POF in P1, #1 | HSE06+D3(BJ) | unit cell volume (6 atoms): 96.40 Å³
Mg2HgSe2Te in Cm | PET-MAD-S 1.6 (machine-learned potential) | unit cell volume (12 atoms): 355.5 Å³ | volume per atom: 29.63 Å³
Nb<sub>3</sub>Ga in Pmmn, #59 | r2SCAN | unit cell volume: 138.5 Å³ | number of formula units Z: 2
TiWIr<sub>6</sub> in P-6m2, #187 | r2SCAN | unit cell volume: 114.8 Å³ | number of atoms in the cell: 8
SrCaZr<sub>2</sub>N<sub>2</sub>S<sub>2</sub>F<sub>2</sub> in Pmm2, #25 | r2SCAN | unit cell volume (10 atoms): 171.1 Å³ | volume per atom: 17.11 Å³
manganese disilicide in P4/mmm, #123 | OFR2 | unit cell volume: 38.25 Å³ | number of formula units Z: 1
NbCo3P2 in Amm2 | r²SCAN+rVV10 | unit cell volume: 837.4 Å³ | number of atoms in the cell: 72
TaSe2H in R3m | HSE06+D3 | unit cell volume (hexagonal axes, Z = 3): 202.5 Å³ | volume per atom: 16.87 Å³
CaHg<sub>2</sub>Se<sub>2</sub>S in Cmc2<sub>1</sub>, #36 | r²SCAN+rVV10 | unit cell volume: 597.4 Å³ | number of atoms in the cell: 24
ordered AuCl<sub>0.5</sub>I<sub>0.5</sub> in P3m1, #156 | PET-MAD-S 1.6 (machine-learned potential) | unit cell volume (4 atoms): 120.5 Å³
Ba4CaTe5 in R-3m | r2SCAN | unit cell volume (hexagonal axes): 1247 Å³ | number of formula units Z: 3
ZrWSe4 in Cm | GFN1-xTB (tight binding) (remark: doubtful: it relaxed to a cell whose proportions differ from the given one's by over 8%) | unit cell volume: 253.0 Å³ | number of atoms in the cell: 12 | volume per atom: 21.09 Å³
hexaindium heptasulfide in P2<sub>1</sub>/m, #11 | HSE06+D3 | unit cell volume: 574.6 Å³ | number of formula units Z: 2
Tl<sub>3</sub>Ac<sub>2</sub>SbTe<sub>6</sub> in C2/m, #12 | r²SCAN+rVV10 | unit cell volume: 904.3 Å³ | number of formula units Z: 2 | volume per atom: 37.68 Å³
Nb2BP2O10(PO4) in P1 | r2SCAN | unit cell volume: 266.6 Å³ | number of atoms in the cell: 20
cubic hafnium pyrovanadate in Pa-3, #205 | PET-OMat-S (machine-learned potential) | unit cell volume: 724.0 Å³ | number of formula units Z: 4 | volume per atom: 18.10 Å³
NaFeAs in P4/nmm | WC (remark: doubtful) | unit cell volume (Z = 2): 103.3 Å³
Hf<sub>2</sub>Co<sub>17</sub> in R-3m, #166 | r2SCAN | unit cell volume (hexagonal axes, Z = 3): 681.1 Å³ | volume per atom: 11.95 Å³
FeNi<sub>2</sub> in P-6m2, #187 | PET-OMat-S (machine-learned potential) | unit cell volume (6 atoms): 66.40 Å³
PtPd<sub>2</sub> in Fmmm, #69 | PBEsol | unit cell volume: 176.1 Å³ | number of atoms in the cell: 12
CaBe<sub>2</sub>AsP in Pnma, #62 | r2SCAN | unit cell volume (Z = 4): 326.8 Å³ | volume per atom: 16.34 Å³
Co<sub>4</sub>Ag<sub>3</sub> in R-3m, #166 | r2SCAN | unit cell volume (hexagonal axes): 287.5 Å³ | number of formula units Z: 3 | volume per atom: 13.69 Å³
PbHf(AsO<sub>4</sub>)<sub>2</sub> in C2/m, #12 | r2SCAN | unit cell volume (24 atoms): 361.4 Å³
CsTlNi<sub>2</sub>Cr<sub>3</sub>O<sub>12</sub> in P2<sub>1</sub>3, #198 | r²SCAN+U | unit cell volume (76 atoms): 1108 Å³ | volume per atom: 14.58 Å³